K2 O12 Os3 Pa1 (R3̄m, no. 166); r²SCAN; ΔE_hull 63 meV/atom; E_coh 5.49 eV/atom; DOS at EF 0.37 per eV per atom; bare Sommerfeld coefficient 15.7 mJ/(mol K²); D_calc 6.40 g/cc; ΔEf with SOC -1.811 eV/atom
Ir2 Ti1 Zn1 (P4/mmm, no. 123); r²SCAN; ΔE_hull 39 meV/atom; E_coh 5.86 eV/atom; DOS at EF 0.34 per eV per atom; bare Sommerfeld coefficient 3.20 mJ/(mol K²); D_calc 14.6 g/cc; ΔEf with SOC -0.744 eV/atom